Calculated properties

Task: estimate the r²SCAN+rVV10 result for Mg4HgS5 (space group I4/m).
Answer: theoretical bandgap 0.98 eV

Task: estimate the HSE06 result for tetragonal Rb3Nb(O2)4 (rubidium tetraperoxoniobate) (space group I-42m, #121).
Answer: theoretical bandgap 4.65 eV